At the r²SCAN level, Y2Pt4CuP3 (P-4m2) shows an interband ε2 (3 eV) of 11 and an interband ε2 (5 eV) of 7.9.
At the r²SCAN level, Sc2ZrNiIr2Al3 (Amm2) shows an interband ε2 (3 eV) of 15 and an interband ε2 (5 eV) of 8.5.
According to r²SCAN, CaYGa2 (Amm2) has an interband ε2 (0.5 eV) of 34, an interband ε2 (0.75 eV) of 24, an interband ε2 (1 eV) of 23, an interband ε2 (1.25 eV) of 27, an interband ε2 (1.5 eV) of 23 and an interband ε2 (2 eV) of 15.
According to r2SCAN+rVV10, La6SbAs5 (C2/m) has an interband ε2 (3 eV) of 9.2 and an interband ε2 (5 eV) of 8.0.
According to r²SCAN, SrLaAu4 (Immm) has an interband ε2 (0.5 eV) of 63, an interband ε2 (0.75 eV) of 29, an interband ε2 (1 eV) of 21, an interband ε2 (1.25 eV) of 16, an interband ε2 (1.5 eV) of 14 and an interband ε2 (2 eV) of 11.
At the r²SCAN level, Rh2AuIn4 (R-3m) shows an interband ε2 (3 eV) of 10 and an interband ε2 (5 eV) of 6.3.
At the r²SCAN level, MgNiIn5 (P4/mmm) shows an interband ε2 (0.5 eV) of 136, an interband ε2 (0.75 eV) of 67, an interband ε2 (1 eV) of 45, an interband ε2 (1.25 eV) of 33, an interband ε2 (1.5 eV) of 32 and an interband ε2 (2 eV) of 25.
According to r²SCAN, L21 ScPd2Al has an interband ε2 (0.5 eV) of 32, an interband ε2 (0.75 eV) of 22, an interband ε2 (1 eV) of 25, an interband ε2 (1.25 eV) of 33, an interband ε2 (1.5 eV) of 11 and an interband ε2 (2 eV) of 5.0.
At the r²SCAN level, Pd2AgTl (P4/mmm) shows an interband ε2 (0.5 eV) of 70, an interband ε2 (0.75 eV) of 111, an interband ε2 (1 eV) of 57, an interband ε2 (1.25 eV) of 32, an interband ε2 (1.5 eV) of 21 and an interband ε2 (2 eV) of 20.
According to r²SCAN, Mg3ZnIn12 (P4/mmm) has an interband ε2 (0.5 eV) of 135, an interband ε2 (0.75 eV) of 144, an interband ε2 (1 eV) of 113, an interband ε2 (1.25 eV) of 55, an interband ε2 (1.5 eV) of 30 and an interband ε2 (2 eV) of 12.
At the r²SCAN level, TaNb3C4 (Cmmm) shows an interband ε2 (0.5 eV) of 31, an interband ε2 (0.75 eV) of 30, an interband ε2 (1 eV) of 12, an interband ε2 (1.25 eV) of 8.7, an interband ε2 (1.5 eV) of 9.0 and an interband ε2 (2 eV) of 9.1.
At the r2SCAN+rVV10 level, Ba8Pd3Pt (R-3m) shows an interband ε2 (3 eV) of 4.9 and an interband ε2 (5 eV) of 3.4.